- RhAl (space group P63/mmc): DFT-PBEsol phonon-limited basal-plane resistivity at 300 K 11.00 μΩ cm, c-axis resistivity due to electron-phonon scattering at 300 K 6.608 μΩ cm, electron-phonon coupling constant λ 0.318, electron mean free path at 300 K 9.268 nm